Computed values

crystal & symmetry & theory & result \\
\hline
Tl2InBr2Cl & P-3m1 & r²SCAN+rVV10 & cell volume V (6 atoms) 176.9 Å³ \\
orthorhombic LiMg4Cu4Ge4 & Pmm2 & r²SCAN+rVV10 & cell volume V (13 atoms) 205.5 Å³ \\
Cu2AlO2(BO3) ludwigite & - & HSE06 & cell volume V 331.2 Å³; number of formula units Z 4; volume per atom 9.200 Å³ \\
orthorhombic WCuAl & Imma & EAM (force field) & cell volume V 175.3 Å³; number of formula units Z 4 \\
Zr2CIn MAX phase & P63/mmc & PBEsol & cell volume V (Z = 2) 144.0 Å³; volume per atom 18.00 Å³ \\
tetragonal YNi2In4 & I4/mmm & HISS & cell volume V 270.3 Å³; number of formula units Z 2; volume per atom 19.31 Å³ \\
trigonal PbAl2C2 & P-3m1 & PBEsol & cell volume V 70.73 Å³; number of atoms in the cell 5; volume per atom 14.15 Å³ \\
monoclinic CoNi2Al4 & C2/m & PBEsol & cell volume V (Z = 2) 179.1 Å³; volume per atom 12.80 Å³ \\
trigonal AcCrPuO6 & P-31c & r2SCAN & cell volume V (Z = 2) 266.4 Å³ \\
monoclinic Cu5MgO8 & P2_1/c & r2SCAN & cell volume V 283.9 Å³; number of atoms in the cell 28; volume per atom 10.14 Å³ \\
rhombohedral ReSTe & R3m & rev-vdW-DF2 & cell volume V (hexagonal axes) 189.1 Å³; number of formula units Z 3 \\
tetragonal LaCo2GeSi & I4mm & PET-OMAD-S (machine-learned potential) & cell volume V 160.2 Å³; number of formula units Z 2; volume per atom 16.02 Å³ \\
Gd2PbGe2 & P4/mbm & PBE+U & cell volume V (Z = 2) 249.5 Å³ \\
YTiSi & P4/nmm & HSE06 & cell volume V 122.6 Å³; number of formula units Z 2 \\
monoclinic KAg3Te2 & C2/m & r²SCAN+rVV10 & cell volume V (24 atoms) 649.9 Å³; volume per atom 27.08 Å³ \\
monoclinic ordered LiBa0.5Sr0.5Bi & C2/m & MS-PBEl & cell volume V 383.2 Å³; number of atoms in the cell 12 \\
cubic mercuric telluride & F-43m & vdW-DF3-opt1 & cell volume V 282.6 Å³; number of atoms in the cell 8 \\
PdSe2 & Pa-3 & rVV10 & cell volume V (12 atoms) 254.4 Å³ \\
orthorhombic Zr2Ti3VO2 & Imm2 & r2SCAN & cell volume V (16 atoms) 230.0 Å³ \\
monoclinic Fe2BiSb3F16 & Cm & PBEsol & cell volume V 640.7 Å³; number of formula units Z 2 \\
tetragonal Cr5RuB4 & P4/m & PBE & cell volume V (10 atoms) 92.30 Å³ \\
monoclinic MoIrNi & P2_1/m & r2SCAN & cell volume V (Z = 2) 80.33 Å³ \\
Rb2Sn3O7 & Pnma & r2SCAN & cell volume V 710.9 Å³; number of formula units Z 4 \\
NbMo3SSe7 & P3m1 & GFN1-xTB (tight binding) & cell volume V (12 atoms) 229.2 Å³ \\
hexagonal TaNb6Co6C8 & P6/m & PBE & cell volume V (Z = 1) 237.9 Å³; volume per atom 11.33 Å³ \\
tetragonal Pt4Ag3 & I4/mmm & PBEsol & cell volume V 218.7 Å³; number of atoms in the cell 14; volume per atom 15.62 Å³ \\
monoclinic GdZn2RuN16H32Cl8 & P2/m & r²SCAN+rVV10 & cell volume V (Z = 1) 578.4 Å³ \\
tetragonal ZrTiAg2In2 & P-4m2 & WC & cell volume V 128.7 Å³; number of formula units Z 1 \\
tetragonal ordered WTiGe0.5Si3.5 & P4mm & PET-MAD-S 1.6 (machine-learned potential) & cell volume V (12 atoms) 165.4 Å³ \\
trigonal IrCuAl & P3m1 & PBEsol & cell volume V (3 atoms) 40.17 Å³ \\
AlPO4 & Pm & r2SCAN & cell volume V (Z = 2) 166.0 Å³ \\
orthorhombic Ti3TaC3 & Cmcm & SOGGA & cell volume V 316.7 Å³; number of atoms in the cell 28; volume per atom 11.31 Å³ \\